Si5Sn (space group Cmc2_1, orthorhombic) / HSE / calculated electronic band gap 0.8 eV
ordered Mg0.25Zn0.75O (space group P-43m, cubic), temperature: 300, mass of: Mg, mass: 176.0 / Boltzmann equation in the hybrid HSE06, with Mg's mass set to 176 / ⟨κl⟩ (300 K, BTE, HSE06, one element assigned a different mass) 32.31 W/m·K / lattice thermal conductivity along the most conductive direction at 300 K from the Boltzmann transport equation (HSE06, atomic mass of one element changed) 32.31 W/m·K / smallest principal value of the HSE06 BTE lattice thermal conductivity tensor at 300 K with the mass of one element artificially altered 32.31 W/m·K / κL,max/κL,min at 300 K (HSE06 phonon BTE, mass of one element altered) 1.00 / HSE06-BTE mean phonon thermal conductivity κph at 300 K with no isotope disorder and the mass of one element substituted 37.99 W/m·K / average fractional linewidth Γ/ω at T = 300 K from the HSE06 phonon BTE with a fictitious mass for one atomic species 0.68 %